At the r²SCAN+U level, CaLaMnNbO6 (space group Pc) shows a mean Bader charge (Ca) of 1.61 e, a mean Bader charge (La) of 2.15 e, a mean Bader charge (Mn) of 1.55 e, a mean Bader charge (Nb) of 2.82 e and a mean Bader charge (O) of -1.35 e.
According to r²SCAN+U, CaMnO6Ru (space group P312) has a mean Bader charge (Ca) of 1.67 e, a mean Bader charge (Mn) of 2.02 e, a mean Bader charge (Ru) of 2.25 e and a mean Bader charge (O) of -0.99 e.
At the r²SCAN level, Al3La3NiSi2 (space group P-62m) shows a mean Bader charge (La) of 1.31 e, a mean Bader charge (Ni) of -1.46 e, a mean Bader charge (Al) of 0.34 e and a mean Bader charge (Si) of -1.75 e.
At the r²SCAN level, AlFe4W (space group F-43m) shows a mean Bader charge (W) of -0.12 e, a mean Bader charge (Fe) of -0.30 e and a mean Bader charge (Al) of 1.33 e.